Within DFT (PBEsol), CoNiPd in P3m1, No. 156 is found to have a cell volume (3 atoms) of 36.13 Å³.

Within r2SCAN meta-GGA, InMgNiPt in F-43m, No. 216 is found to have a cell volume of 250.2 Å³ and a number of formula units Z of 4.

Within DFT (PBEsol), Ta4TiTl3 in Cmmm, No. 65 is found to have a cell volume of 302.1 Å³, a number of atoms in the cell of 16 and a volume per atom of 18.88 Å³.

Within vdW-DF2, Ga2ZnZr in P4/mmm, No. 123 is found to have a cell volume of 74.05 Å³ and a number of formula units Z of 1.

Within r2SCAN meta-GGA, Ag4CoIr3Te8 in R-3m, No. 166 is found to have a cell volume (hexagonal axes) of 1300 Å³, a number of formula units Z of 3 and a volume per atom of 27.08 Å³.

Ba2OS in R-3m, No. 166 was studied in MACE-MPA-0 (machine-learned potential), where its cell volume (hexagonal axes) equals 327.5 Å³ and its number of atoms in the cell equals 12.

Ba2NO3Ta in Pnma, No. 62 was studied in r2SCAN meta-GGA, where its cell volume (Z = 4) equals 542.4 Å³.

CoIr3Sb4Se4 in R3, No. 146 was studied in BLYP+U, where its cell volume (hexagonal axes, Z = 3) equals 778.0 Å³ and its volume per atom equals 21.61 Å³.

Au4PtY5 in P4/mmm, No. 123 was studied in r2SCAN meta-GGA, where its cell volume equals 226.5 Å³ and its number of atoms in the cell equals 10.

Cu3Ga2Ge5Ni8Zn in Pm, No. 6 was studied in r2SCAN meta-GGA, where its cell volume (19 atoms) equals 248.5 Å³.

Within r²SCAN+U, La3TmCu28O48 in Fm-3 is found to have a cell volume (Z = 4) of 3088 Å³.

CeCl6Rb2Tl in P2_1/c, No. 14 was studied in r²SCAN+U, where its cell volume equals 700.4 Å³ and its number of atoms in the cell equals 20.

BaO8V4 in C2/m, No. 12 was studied in r²SCAN+U, where its cell volume equals 378.6 Å³ and its number of formula units Z equals 2.

Ag2BaGa in R-3m, No. 166 was studied in SCAN, where its cell volume (hexagonal axes, 12 atoms) equals 313.6 Å³.

Within r2SCAN meta-GGA, C14 Laves phase ScTc2 in P6_3/mmc, No. 194 is found to have a cell volume of 201.2 Å³ and a number of atoms in the cell of 12.

C3Hf2W2 in C2/m, No. 12 was studied in DFT (PBEsol), where its cell volume equals 174.0 Å³ and its number of atoms in the cell equals 14.

Within r2SCAN meta-GGA, AuBa2Pt in Amm2, No. 38 is found to have a cell volume (8 atoms) of 252.0 Å³.

Within DFT (PBE), Fe2WO6 in I41/amd is found to have a cell volume of 650.5 Å³, a number of formula units Z of 4 and a volume per atom of 18.07 Å³.

Within HSE06 hybrid DFT, CaIr2B2 in Fddd is found to have a cell volume (40 atoms) of 581.5 Å³.

Ba2LuO6P in Fm-3m, No. 225 was studied in HISS+SOC, where its cell volume equals 495.9 Å³ and its number of formula units Z equals 4.

LaYCu2Ga6 in Amm2 was studied in r2SCAN meta-GGA, where its cell volume (Z = 2) equals 366.6 Å³.

Within r2SCAN meta-GGA, BiBr2LaO2 in P4mm, No. 99 is found to have a cell volume of 130.3 Å³ and a number of formula units Z of 1.

AuCaNi in Imma, No. 74 was studied in DFT (PBEsol), where its cell volume (12 atoms) equals 210.2 Å³.

Within r2SCAN meta-GGA, ScAu2Al in Fm-3m is found to have a cell volume of 281.0 Å³ and a number of formula units Z of 4.